TaRe in P4/nmm | PBE (remark: doubtful: it includes the strain energy of another functional's geometry) | formation enthalpy -0.2 eV per atom
AuPS4 in P42/mcm | HSE06 | calculated bandgap energy 2.0 eV